Calculated properties

compound & space group & functional & average interband ε₂ between 800 and 2500 nm \\
\hline
ZrIr₆Ga₅ & Cmmm, No. 65 & r²SCAN & 26 \\